DFT results

[r2SCAN + spin-orbit coupling] In3AsP2 (Cc, monoclinic): r2SCAN+SOC band gap = 0.71 eV